Computed values

When ordered TiGe₀.₅Si₀.₅ in Amm2 is calculated with DFT (r2SCAN), the mean Ti Bader volume is 10.9 Å3, the mean Ge Bader volume is 20.2 Å3 and the mean Si Bader volume is 19.4 Å3.
We ran DFT (r2SCAN) on Hf₂AuAl₃ in R-3m and found that its mean Hf Bader volume is 16.8 Å3, its mean Au Bader volume is 28.9 Å3 and its mean Al Bader volume is 13.7 Å3.
We ran r2SCAN+U on FePaF₆ in Immm and found that its mean Fe Bader volume is 9.7 Å3, its mean Pa Bader volume is 18.4 Å3 and its mean F Bader volume is 17.2 Å3.
We ran DFT (r2SCAN) on CaLaGa₂ in P4/mmm and found that its mean Ca Bader volume is 14.7 Å3, its mean La Bader volume is 25.0 Å3 and its mean Ga Bader volume is 31.3 Å3.
We ran DFT (r2SCAN) on NaLuO₂ in R-3m and found that its mean Na Bader volume is 8.3 Å3, its mean Lu Bader volume is 11.8 Å3 and its mean O Bader volume is 16.1 Å3.
When La₂Pt₁₅Ag₂ in R-3m is calculated with DFT (r2SCAN), the mean La Bader volume is 19.7 Å3, the mean Pt Bader volume is 17.6 Å3 and the mean Ag Bader volume is 15.7 Å3.
We ran DFT (r2SCAN) on Zr₁₂AlSn₃ in P4/mmm and found that its mean Zr Bader volume is 19.6 Å3, its mean Al Bader volume is 24.7 Å3 and its mean Sn Bader volume is 30.4 Å3.